DFT results

crystal & space group & expt. & theory & result \\
\hline
ZrBaTe$_3$ & Pnma & - & r2SCAN+rVV10 shifted to the HSE06 gap & refractive index at long wavelengths 3.96; electronic permittivity 15.6; refractive index at 589 nm 3.99; birefringence at long wavelengths 1.123; birefringence at 589 nm 1.262; onset of direct absorption at 1 per μm 0.35 eV \\
nickel germanate (Ni$_2$GeO$_4$) & Fd-3m & ordered moment 2.2 μB (spinel, for Ni, neutron diffraction) & DD-RSH-CAM & calculated widest gap near the Fermi level 4.597 eV; calculated gap between filled and empty levels 4.597 eV; largest spin moment on one atom 1.835 μB \\